Simulation summary

Formula  Space group  Functional  Remark  Pugh ratio (K/G)  Longitudinal acoustic velocity [km/s]  Transverse speed of sound [km/s]  Debye velocity [km/s]  Debye temp. [K]  Theoretical minimum κL [W m-1 K-1]
orthorhombic Sr2FeScO5  Cmc2_1  r2SCAN+U  -  1.78  6.27  3.56  3.95  496  1.3
tetragonal AgPbSeF  P4/nmm  r²SCAN  -  2.78  3.32  1.64  1.84  201  0.49
hexagonal LaCu6Ga4  P-6m2  r²SCAN  metallic, and in good metals electrons carry most of the heat  2.51  4.62  2.36  2.64  317  0.84
monoclinic La6P5S  C2/m  r2SCAN+rVV10  metallic, and in good metals electrons carry most of the heat  1.65  5.29  3.06  3.40  336  0.70
orthorhombic NiIn5  Pmma  r²SCAN  metallic, and in good metals electrons carry most of the heat  2.67  3.38  1.69  1.90  201  0.48
YSc2AlN  P4/mmm  r²SCAN  metallic, and in good metals electrons carry most of the heat  1.28  7.45  4.61  5.08  570  1.3
triclinic C6H13Cl2NO  P-1  r2SCAN+rVV10  -  2.13  3.81  2.05  2.29  325  1.0
hexagonal Ti2TaAlC2  P6_3/mmc  r²SCAN  metallic, and in good metals electrons carry most of the heat  1.35  7.16  4.37  4.83  612  1.6